Task: estimate the r2SCAN+rVV10 result for triclinic C24H38N2O4 (P-1, #2).
Answer: electron density-of-states effective mass 12 m0, Nc at 300 K 9.9e+20 cm⁻³, ΔE to next CB 0.56 eV, effective hole mass 13 m0, density-of-states mass md* for holes 11 m0 and effective density of states in the valence band at 300 K 9.1e+20 cm⁻³

Q: What does r2SCAN give for Lu2S3 (R-3c) (temperature: 300)?
A: The c-axis phonon thermal conductivity κph at T = 300 K (Boltzmann transport equation, r²SCAN meta-GGA) is 7.72 W/(m K).

Q: What does r2SCAN + SOC give for electrons in RbVO3 (Pbcm) (remark: The electrons are so heavy that they may hop rather than move in bands, which the calculation assumes)?
A: The highest power factor normalised by the relaxation time at 300 K is 12 ×10¹⁰ W/(m K² s), the highest power factor normalised by the relaxation time at 600 K is 17 ×10¹⁰ W/(m K² s) and the highest power factor normalised by the relaxation time at 900 K is 18 ×10¹⁰ W/(m K² s).

Q: What does r2SCAN+rVV10 with dielectric-dependent hybrid r2SCAN band edges give for the CuAlSe2(101)/ZnGeAs2(101) heterojunction, coincidence cell 2 (remark: this method missed its lab check)?
A: The valence band offset of CuAlSe2 with respect to ZnGeAs2 is -1.21 eV and the conduction band offset of CuAlSe2 with respect to ZnGeAs2 is 0.37 eV.

Task: estimate the r2SCAN+U shifted to the HSE06 gap result for Cr2Ti3Sb(PO4)6 (P1).
Answer: refractive index (589 nm, 58° from c) 1.85, refractive index for 589 nm light polarised at an angle of 16° to the a-axis 1.87 and n(589 nm) at 25° from the b axis 2.04

Task: estimate the r2SCAN result for Ca3AgZn2 (P4/mmm) (remark: metallic, and in good metals electrons carry most of the heat).
Answer: B/G ratio 1.90, longitudinal speed of sound 4.00 km s⁻¹, shear sound velocity 2.22 km s⁻¹, average elastic wave velocity vm 2.48 km s⁻¹, Debye characteristic temperature 253 K and amorphous limit of the lattice thermal conductivity 0.56 W/(m K)

Task: estimate the r2SCAN + SOC result for electrons as charge carriers in 3R-silver indium oxide (remark: The undoped crystal's own electrons and holes change the coefficient by 10 μV/K or more up to 10¹⁹ per cm³ at 900 K, and the second set's often at heavier doping and lower temperature too. Those values hang on the gap, and on giving electrons and holes the same relaxation time. r2SCAN usually makes a gap too narrow. HSE06 gives these bands a gap of 1.61 eV).
Answer: thermopower at 300 K for a doping level of 1e+18 cm⁻³ -350 μV/K, thermopower at 300 K for a doping level of 1e+19 cm⁻³ -166 μV/K and thermopower at 300 K for a doping level of 1e+20 cm⁻³ -47 μV/K

Task: estimate the r2SCAN result for Ag2CdZn3Ga2S8 (P1) (at 300 K).
Answer: 100 × F_cubic/F_harmonic at classical thermal displacements 21, percentage of the inverse lifetime of heat-carrying phonons due to four-phonon collisions 21 and percent of lattice heat conduction due to interband phonon tunneling 4